{"compound": "MgZnHf4In6", "space_group": "C2/m", "method": "r2SCAN+SOC", "remark": "doubtful: it includes the strain energy of another functional's geometry", "energy of mixing from MgHf2In3 and ZnHf2In3 in the Cmmm structure [meV/atom]": 4.285}